Calculations on N [Cmcm] with r2SCAN+D3(BJ) (remark: doubtful: two programs disagree under rev-vdW-DF2) yield a unit cell volume (8 atoms) of 155.8 Å³.

Calculations on MoNi3 [Pm-3n] with OFR2 yield a unit cell volume of 93.30 Å³ and a number of formula units Z of 2.

With r²SCAN, we obtain for La2SiO4Se [Pbcm] a cell volume (Z = 4) of 519.7 Å³.

Calculations on In2GaN3 [I-4m2] with PBE+D3(BJ) yield a unit cell volume of 173.0 Å³ and a number of atoms in the cell of 12.

With EAM (force field), we obtain for Ti4MoNi [P4/mmm] a cell volume (Z = 1) of 96.57 Å³ and a volume per atom of 16.09 Å³.

Calculations on LaLiOS [P4/nmm] with PET-MAD-S 1.6 (machine-learned potential) yield a conventional cell volume (8 atoms) of 141.2 Å³.

Calculations on WMo2Al [P42/mmc] with PET-OMAD-S (machine-learned potential) yield a conventional cell volume of 119.9 Å³, a number of atoms in the cell of 8 and a volume per atom of 14.99 Å³.

Calculations on Cs4ZnAsP [R3m] with PBEsol yield a conventional cell volume (hexagonal axes, 21 atoms) of 888.2 Å³.

With rVV10, we obtain for PdTe2 [Pa-3] a cell volume V (Z = 4) of 309.9 Å³.

Calculations on Cd2ZnSe3 [Cc] with r²SCAN yield a cell volume of 639.1 Å³, a number of formula units Z of 4 and a volume per atom of 26.63 Å³.

Calculations on SrAg2SiS4 [I222] with r²SCAN yield a conventional cell volume of 352.0 Å³, a number of formula units Z of 2 and a volume per atom of 22.00 Å³.

Calculations on RuCo3Ag [R3m] with PBEsol yield a cell volume (hexagonal axes) of 185.6 Å³ and a number of atoms in the cell of 15.